MoRu [No. 166] / N12 / volume of the conventional unit cell (hexagonal axes, 6 atoms) 86.88 Å³ / volume per atom 14.48 Å³
FeAl3Sb4 [No. 115] / r2SCAN / volume of the conventional unit cell (Z = 1) 231.4 Å³